When rhombohedral Hf2Zr2NbO10 (space group R-3m) is calculated with MACE-MPA-0 (machine-learned potential), the ΔHf is -3.34 eV/atom.
When tetragonal Fe2GeSe4 (space group P-42m) is calculated with r2SCAN, the ΔHf is -0.35 eV/atom.
We ran r2SCAN on tetragonal BeCu2S2 (space group I4/mmm) and found that its ΔHf is 0.24 eV/atom.
We ran PBE on tetragonal Cd3STe2 (space group I-4m2) and found that its ΔHf is -0.50 eV/atom.
When cubic La6YTh (space group Fm-3m) is calculated with PBEsol, the ΔHf is 0.03 eV/atom.
We ran SCAN on cubic NbIr3 (space group Pm-3m) and found that its ΔHf is -0.76 eV/atom.
We ran r2SCAN on tetragonal Pd6HgZn (space group P4/mmm) and found that its ΔHf is -0.25 eV/atom.
We ran PBEsol on cubic V3Te (space group Pm-3n) and found that its ΔHf is -0.21 eV/atom.
When La(BF4)F2 (space group P21) is calculated with r²SCAN+rVV10, the ΔHf is -3.75 eV/atom.
We ran r2SCAN on trigonal HfMnAs2 (space group P-3m1) and found that its ΔHf is -0.83 eV/atom.
We ran r2SCAN on monoclinic Ba2Ag2O3 (space group C2/m) and found that its ΔHf is -1.66 eV/atom.
When tetragonal WNbSi4 (space group P4/mmm) is calculated with PBE, the ΔHf is -0.40 eV/atom.